We ran MACE-MPA-0 (machine-learned potential) on orthorhombic Pb$_3$HfZr$_2$O$_9$ (Cmmm, No. 65) and found that its unit cell volume (Z = 2) is 443.0 Å³.

When tetragonal Lu$_2$Be$_2$GeO$_7$ (P-42$_1$m, No. 113) is calculated with r2SCAN, the unit cell volume (24 atoms) is 253.0 Å³.

When cubic PdTe$_2$ (Pa-3, No. 205) is calculated with PBEsol, the unit cell volume is 284.4 Å³ and the number of formula units Z is 4.

We ran SevenNet-l3i5 (machine-learned potential) on wurtzite CdS and found that its unit cell volume (Z = 2) is 104.9 Å³.